Computed values

Crystal  Space group  Method  Theoretical band gap [eV]
CsBrF6  #148  hybrid DFT (HSE06)  5.26
Sr2MgAsP  Cmc21  r2SCAN+rVV10  1.50